DFT results

## ZnPt2Mn (I4/mmm, No. 139)
r²SCAN results
optical reflectivity R at 450 nm: 60 %
optical reflectivity R at 550 nm: 60 %
optical reflectivity R at 633 nm: 58 %
optical reflectivity R at 650 nm: 59 %

## PdIrFe2 (P4/mmm, No. 123)
r²SCAN results
optical reflectivity R at 450 nm: 67 %
optical reflectivity R at 550 nm: 67 %
optical reflectivity R at 633 nm: 60 %
optical reflectivity R at 650 nm: 60 %

## ScIrAu2 (P4/mmm)
r²SCAN results
optical reflectivity R at 450 nm: 63 %
optical reflectivity R at 550 nm: 64 %
optical reflectivity R at 633 nm: 66 %
optical reflectivity R at 650 nm: 67 %

## SrPd3O4 (Pm-3n)
r²SCAN results
optical reflectivity R at 450 nm: 38 %
optical reflectivity R at 550 nm: 31 %
optical reflectivity R at 633 nm: 42 %
optical reflectivity R at 650 nm: 46 %

## LaIrZnAl (R3m)
r²SCAN results
optical reflectivity R at 450 nm: 48 %
optical reflectivity R at 550 nm: 46 %
optical reflectivity R at 633 nm: 58 %
optical reflectivity R at 650 nm: 59 %

## Ag15Ca2Sr2 (R-3m, No. 166)
r²SCAN results
optical reflectivity R at 450 nm: 65 %
optical reflectivity R at 550 nm: 77 %
optical reflectivity R at 633 nm: 81 %
optical reflectivity R at 650 nm: 81 %

## IrRh2Co2Ca2B4 (Fmmm, No. 69)
r²SCAN results
optical reflectivity R at 450 nm: 42 %
optical reflectivity R at 550 nm: 45 %
optical reflectivity R at 633 nm: 47 %
optical reflectivity R at 650 nm: 48 %

## InIrRuZr (F-43m, No. 216)
r²SCAN results
optical reflectivity R at 450 nm: 46 %
optical reflectivity R at 550 nm: 44 %
optical reflectivity R at 633 nm: 55 %
optical reflectivity R at 650 nm: 56 %

## Y2CaSe3 (Immm, No. 71)
r²SCAN results
optical reflectivity R at 450 nm: 7 %
optical reflectivity R at 550 nm: 17 %
optical reflectivity R at 633 nm: 55 %
optical reflectivity R at 650 nm: 61 %

## GaWHf (Pmmn, No. 59)
r²SCAN results
optical reflectivity R at 450 nm: 52 %
optical reflectivity R at 550 nm: 49 %
optical reflectivity R at 633 nm: 50 %
optical reflectivity R at 650 nm: 51 %

## Zn6PtMg2 (C2/m, No. 12)
r²SCAN results
optical reflectivity R at 450 nm: 67 %
optical reflectivity R at 550 nm: 67 %
optical reflectivity R at 633 nm: 69 %
optical reflectivity R at 650 nm: 69 %

## MgCu2-type W2Zr
r²SCAN results
optical reflectivity R at 450 nm: 60 %
optical reflectivity R at 550 nm: 60 %
optical reflectivity R at 633 nm: 58 %
optical reflectivity R at 650 nm: 58 %

## Al4Sc5La (P4/mmm, No. 123)
r²SCAN results
optical reflectivity R at 450 nm: 58 %
optical reflectivity R at 550 nm: 62 %
optical reflectivity R at 633 nm: 62 %
optical reflectivity R at 650 nm: 62 %

## Sr3Pt2Au2Ge4 (Immm)
r²SCAN results
optical reflectivity R at 450 nm: 41 %
optical reflectivity R at 550 nm: 50 %
optical reflectivity R at 633 nm: 47 %
optical reflectivity R at 650 nm: 48 %

## HfZr4C5 (I4/mmm)
r²SCAN results
optical reflectivity R at 450 nm: 39 %
optical reflectivity R at 550 nm: 43 %
optical reflectivity R at 633 nm: 46 %
optical reflectivity R at 650 nm: 46 %

## Pd2AgBi2 (Immm)
r²SCAN results
optical reflectivity R at 450 nm: 55 %
optical reflectivity R at 550 nm: 59 %
optical reflectivity R at 633 nm: 62 %
optical reflectivity R at 650 nm: 63 %

## GaBa3O (Pm-3m, No. 221)
r2SCAN+rVV10 results
optical reflectivity R at 450 nm: 38 %
optical reflectivity R at 550 nm: 38 %
optical reflectivity R at 633 nm: 39 %
optical reflectivity R at 650 nm: 39 %

## Ba2Sb3 (Immm, No. 71)
r2SCAN+rVV10 results
optical reflectivity R at 450 nm: 48 %
optical reflectivity R at 550 nm: 47 %
optical reflectivity R at 633 nm: 49 %
optical reflectivity R at 650 nm: 49 %

## Rh3Ga2Al2 (R-3m)
r²SCAN results
optical reflectivity R at 450 nm: 48 %
optical reflectivity R at 550 nm: 56 %
optical reflectivity R at 633 nm: 55 %
optical reflectivity R at 650 nm: 55 %

## Nb3CS3 (P2_1/m, No. 11)
r²SCAN results
optical reflectivity R at 450 nm: 37 %
optical reflectivity R at 550 nm: 53 %
optical reflectivity R at 633 nm: 53 %
optical reflectivity R at 650 nm: 53 %

## ordered Hf0.5Zr1.5Ni (Fmm2, No. 42)
r²SCAN results
optical reflectivity R at 450 nm: 55 %
optical reflectivity R at 550 nm: 61 %
optical reflectivity R at 633 nm: 65 %
optical reflectivity R at 650 nm: 65 %

## Ga3ZnZr3 (C2/m, No. 12)
r²SCAN results
optical reflectivity R at 450 nm: 43 %
optical reflectivity R at 550 nm: 45 %
optical reflectivity R at 633 nm: 49 %
optical reflectivity R at 650 nm: 49 %

## RhGe2 (C2/m)
r²SCAN results
optical reflectivity R at 450 nm: 51 %
optical reflectivity R at 550 nm: 52 %
optical reflectivity R at 633 nm: 53 %
optical reflectivity R at 650 nm: 52 %

## CoMgLa3 (C2/m, No. 12)
r²SCAN results
optical reflectivity R at 450 nm: 60 %
optical reflectivity R at 550 nm: 60 %
optical reflectivity R at 633 nm: 60 %
optical reflectivity R at 650 nm: 60 %

## Ir3MgLa2P4 (P-4m2, No. 115)
r²SCAN results
optical reflectivity R at 450 nm: 36 %
optical reflectivity R at 550 nm: 37 %
optical reflectivity R at 633 nm: 38 %
optical reflectivity R at 650 nm: 39 %

## Mg4Pd3Sn8 (P-4m2)
r²SCAN results
optical reflectivity R at 450 nm: 69 %
optical reflectivity R at 550 nm: 71 %
optical reflectivity R at 633 nm: 70 %
optical reflectivity R at 650 nm: 70 %

## Al4Zn3PdCa2 (P-4m2, No. 115)
r²SCAN results
optical reflectivity R at 450 nm: 54 %
optical reflectivity R at 550 nm: 55 %
optical reflectivity R at 633 nm: 61 %
optical reflectivity R at 650 nm: 61 %

## Zn3Pd12Mo (P4/mmm, No. 123)
r²SCAN results
optical reflectivity R at 450 nm: 62 %
optical reflectivity R at 550 nm: 59 %
optical reflectivity R at 633 nm: 67 %
optical reflectivity R at 650 nm: 68 %

## MgCa12Sr3 (P4/mmm, No. 123)
r²SCAN results
optical reflectivity R at 450 nm: 65 %
optical reflectivity R at 550 nm: 76 %
optical reflectivity R at 633 nm: 79 %
optical reflectivity R at 650 nm: 79 %